Simulation summary

When I2 Li2 Sn1 Te1 (I4/mmm) is calculated with r²SCAN+rVV10, the magnetic moment per formula unit is 0.00 μB. When Cd3 Cl16 Zn7 (P21/m) is calculated with r²SCAN+rVV10, the magnetic moment per formula unit is 0.00 μB. We ran DFT-r2SCAN on Ge2 Mo1 N4 (R3m) and found that its magnetic moment per formula unit is 0.00 μB. When Bi1 Cu2 K1 S3 (P-1) is calculated with DFT-r2SCAN, the magnetic moment per formula unit is 0.00 μB. When Ba2HfMnO6 (P4/mmm) is calculated with rSCAN (remark: not the ground state), the magnetic moment per formula unit is 3.15 μB. When MnCr2O8 (C2/m) is calculated with r²SCAN+rVV10, the magnetic moment per formula unit is 0.00 μB. When La2HfO4 (C2/m) is calculated with r²SCAN+rVV10, the magnetic moment per formula unit is 0.00 μB. We ran optB88-vdW on MnFeCoPd3Ni6 (Pm) (remark: another spin order may be lower) and found that its magnetic moment per formula unit is 12.95 μB. We ran DFT-r2SCAN on Ti2Be3Si (P63/mmc) and found that its magnetic moment per formula unit is 1.8 μB. When Li1 N6 Na1 (P-1) is calculated with r²SCAN+rVV10, the magnetic moment per formula unit is 0.00 μB. When Cu2 Fe3 O8 Se2 Sr4 (I4/mmm) is calculated with DFT-r2SCAN, the magnetic moment per formula unit is 0.44 μB. We ran DFT-PBE on VSnS4 (Cmmm) (remark: another spin order may be lower) and found that its magnetic moment per formula unit is 1.05 μB.